- La2Mg5Ca (space group #139): PET-OMAD-S (machine-learned potential) conventional cell volume 441.4 Å³, number of atoms in the cell 16, volume per atom 27.58 Å³